Simulation summary

At the r2SCAN+rVV10 level, La3Th2As5 [I4/mmm] shows a unit cell volume of 564.8 Å³ and a number of formula units Z of 2.

According to DFT (LDA), Cu4TiTe4 [I-42m] has a unit cell volume (18 atoms) of 408.9 Å³.

According to DFT-PBEsol, Mo3Al2Si4 [C2] has a unit cell volume of 247.9 Å³, a number of formula units Z of 2 and a volume per atom of 13.77 Å³.

At the DFT-PBE level, ordered PtGe0.5Si0.5 [Pmc21] shows a unit cell volume (8 atoms) of 129.2 Å³.

According to DFT-PBEsol, Ta4CN3 [P-3m1] has a unit cell volume of 85.20 Å³, a number of formula units Z of 1 and a volume per atom of 10.65 Å³.

At the revPBE level, green phase BaYb2CuO5 shows a unit cell volume (Z = 4) of 510.1 Å³ and a volume per atom of 14.17 Å³.

According to DFT-PBEsol, Na4InVO6 [Cm] has a unit cell volume of 356.8 Å³, a number of formula units Z of 2 and a volume per atom of 14.87 Å³.

According to hybrid DFT (HSE06), Cu2HgSiS4 [Pmn21] has a unit cell volume (16 atoms) of 313.6 Å³ and a volume per atom of 19.60 Å³.

According to hybrid DFT (HSE06), Ba2SrTi3O9 [P-1] has a unit cell volume of 550.8 Å³ and a number of formula units Z of 2.

According to DFT-PBEsol, Rb3Sc2CrO6 [R-3m] has a unit cell volume (hexagonal axes, 36 atoms) of 495.7 Å³.

According to r2SCAN+rVV10, In2AlAs3 [I-4m2] has a unit cell volume of 314.0 Å³ and a number of formula units Z of 2.

At the revTPSS level, Hf4N [Pm-3m] shows a unit cell volume of 88.96 Å³ and a number of formula units Z of 1.

According to EAM (force field), Co3PdNi2 [P4/mmm] has a unit cell volume (Z = 1) of 70.56 Å³.

According to DFT (r2SCAN), chalcopyrite-type NaPN2 has a unit cell volume of 171.7 Å³ and a number of atoms in the cell of 16.

At the GFN1-xTB (tight binding) level, SnGe [P63mc] shows a unit cell volume of 113.2 Å³, a number of formula units Z of 2 and a volume per atom of 28.29 Å³.

According to r2SCAN+rVV10, KCuSc2S4 [R3m] has a unit cell volume (hexagonal axes) of 485.0 Å³, a number of atoms in the cell of 24 and a volume per atom of 20.21 Å³.

According to r2SCAN+D3(BJ)-ATM, AlVO4 [Fd-3m] has a unit cell volume (48 atoms) of 521.3 Å³ and a volume per atom of 10.86 Å³.

At the hybrid DFT (HSE06) level, UMo4C4 [I4/m] shows a unit cell volume of 212.2 Å³ and a number of formula units Z of 2.

According to DFT (r2SCAN), NiRhSn4 [I422] has a unit cell volume (12 atoms) of 230.3 Å³.

At the r2SCAN+rVV10 level, RaCdSnTe4 [I-4] shows a unit cell volume (Z = 2) of 554.5 Å³ and a volume per atom of 39.61 Å³.

At the r2SCAN-L level, CaHfF6 [Fm-3m] shows a unit cell volume (Z = 4) of 609.0 Å³.

At the MACE-MPA-0 (machine-learned potential) level, TaV2Pt [Ama2] shows a unit cell volume (Z = 4) of 245.1 Å³.

According to hybrid DFT (HSE06), Cd2STe [I-42d] has a unit cell volume of 480.6 Å³ and a number of formula units Z of 4.

According to DFT (r2SCAN), Er11Au3 [Pnma] has a unit cell volume (Z = 4) of 1581 Å³ and a volume per atom of 28.24 Å³.

According to r2SCAN+rVV10, ScSe2Br2 [P-1] has a unit cell volume (10 atoms) of 290.7 Å³ and a volume per atom of 29.07 Å³.

According to MS-PBEl, Ti2PtAl3 [P3m1] has a unit cell volume of 98.13 Å³ and a number of atoms in the cell of 6.

At the AM05 level, Ag4Si [Im-3m] shows a unit cell volume of 195.0 Å³ and a number of atoms in the cell of 10.

At the r2SCAN+D3(BJ) level, InGa2Al3As6 [P31m] shows a unit cell volume of 280.0 Å³ and a number of formula units Z of 1.

According to MACE-MPA-0 (machine-learned potential), Sc2CoAg [P4/mmm] has a unit cell volume of 70.92 Å³ and a number of formula units Z of 1.

According to DFT (r2SCAN), YZrSiAsS2 [P4/nmm] has a unit cell volume of 226.0 Å³ and a number of formula units Z of 2.

At the MACE-MPA-0 (machine-learned potential) level, Ti3Nb3GeSi2 [P-62m] shows a unit cell volume (9 atoms) of 142.5 Å³.

According to EAM (force field), NiCu3 [C2/m] has a unit cell volume of 93.53 Å³ and a number of formula units Z of 2.